First-principles data

DFT (r2SCAN) run on PtPb4 (No. 125) finished: average atomic basin volume of platinum from Bader analysis = 24.7 Å³, average atomic basin volume of lead from Bader analysis = 28.3 Å³